First-principles data

Q: What does r²SCAN+rVV10 give for C24H30Fe4O14 (P-1)?
A: The convex hull distance ΔE_hull is 104 meV atom⁻¹, the cohesive energy per atom is 4.93 eV/atom and the calculated density is 1.98 g cm⁻³.

Task: estimate the r2SCAN result for Y2Ti2O7 (C2/m).
Answer: convex hull distance ΔE_hull 43 meV atom⁻¹, cohesive energy per atom 7.02 eV/atom and calculated density 3.95 g cm⁻³
In experiments on Y2Ti2O7 (pyrochlore, Fd-3m), the density is 5.03 g/cm³ (directly measured density).